Simulation summary

the O$_2$Ru (100) surface (C2/m, monoclinic) (6.9 Å thick film) was studied in PBEsol+DMFT, where its Sommerfeld parameter γ equals 10.899 mJ/(mol K²).

Ag$_4$ScTi (P4/mmm, tetragonal) was studied in PBEsol+DMFT, where its Sommerfeld parameter γ equals 19.602 mJ/(mol K²).

CGaNb$_2$ MAX phase (P6$_3$/mmc, hexagonal) (under uniaxial strain of -1% in the [0001] direction) was studied in PBEsol+DMFT, where its Sommerfeld parameter γ equals 4.612 mJ/(mol K²).

TiAgGa2 (P4/mmm) was studied in PBEsol+DMFT, where its Sommerfeld parameter γ equals 4.852 mJ/(mol K²).